Computed values

When Ti2Ir2NiCuAl2 (P-4m2) is calculated with r2SCAN, the bulk resistivity at room temperature is 57.7 μΩ·cm. When LaIrAl<sub>6</sub> intermetallic (P4/mmm) is calculated with r2SCAN, the bulk resistivity at room temperature is 18.4 μΩ·cm. We ran PBEsol on TiRu<sub>2</sub>IrAl<sub>2</sub> intermetallic (Cmmm) and found that its bulk resistivity at room temperature is 9.6 μΩ·cm. We ran r2SCAN on body-centered cubic molybdenum (-1% uniaxial deformation along [110]) and found that its bulk resistivity at room temperature is 5.3 μΩ·cm. In the lab, unstrained Mo (bcc, Im-3m) shows a resistivity of 5.3 μΩ cm (bulk). When CaYSe<sub>2</sub> (calcium yttrium selenide) (R-3m) is calculated with r2SCAN, the bulk resistivity at room temperature is 28.3 μΩ·cm. We ran PBEsol on Nb<sub>2</sub>VB<sub>6</sub> (niobium vanadium boride) (P6/mmm) and found that its bulk resistivity at room temperature is 10.3 μΩ·cm. We ran PBEsol+SOC on HfTaN (hafnium tantalum nitride) (P4/nmm) and found that its bulk resistivity at room temperature is 24.0 μΩ·cm. We ran r2SCAN on beta-niobium monohydride and found that its bulk resistivity at room temperature is 9.3 μΩ·cm. When TiMoRu<sub>3</sub>Ir<sub>3</sub> intermetallic (P4mm) is calculated with PBEsol, the bulk resistivity at room temperature is 17.4 μΩ·cm. When CaIn<sub>2</sub>Sn<sub>2</sub> intermetallic (P-3m1) is calculated with PBEsol, the bulk resistivity at room temperature is 41.5 μΩ·cm. When TaVCN (P-3m1) is calculated with PBEsol, the bulk resistivity at room temperature is 45.5 μΩ·cm. When NbAl intermetallic (Cmmm) is calculated with r2SCAN, the bulk resistivity at room temperature is 10.0 μΩ·cm.